Crystal, Space group, Theory, Result
Zr2InN, "R3m, #160", PET-OMAD-S (machine-learned potential), "unit cell volume (hexagonal axes, Z = 3) 204.7 Å³"
Li2Pd2PtSN8, "C2/m, #12", DFT-PBE, unit cell volume 306.3 Å³; number of atoms in the cell 28
Co3Pt2Cu2, "I4/mmm, #139", PET-OMat-S (machine-learned potential), unit cell volume (Z = 2) 176.8 Å³; volume per atom 12.63 Å³
NaLiCl2, "R-3m, #166", DFT-r2SCAN, unit cell volume (hexagonal axes) 232.1 Å³; number of formula units Z 3; volume per atom 19.34 Å³
GaGeP, "P3m1, #156", MS-PBEl, unit cell volume (6 atoms) 128.9 Å³; volume per atom 21.48 Å³
YHfRuAg, "P4mm, #99", r²SCAN+SOC, unit cell volume 80.03 Å³; number of formula units Z 1
baddeleyite-type TiO2, P21/c, DFT-PBEsol, unit cell volume 114.7 Å³; number of atoms in the cell 12
CaAu2Al, "R-3m, #166", DFT-r2SCAN, unit cell volume (hexagonal axes) 260.0 Å³; number of atoms in the cell 12
Be4ZrTi, "Immm, #71", DFT-r2SCAN, unit cell volume (12 atoms) 150.1 Å³; volume per atom 12.51 Å³
HgCd3Te4, "I-42m, #121", PET-OMAD-S (machine-learned potential), unit cell volume 549.6 Å³; number of formula units Z 2
Ag4TiS4, "I-42m, #121", DFT-r2SCAN, unit cell volume 391.4 Å³; number of formula units Z 2
SrCaHgF6, "Imm2, #44", SevenNet-0 (machine-learned potential), unit cell volume 274.8 Å³; number of formula units Z 2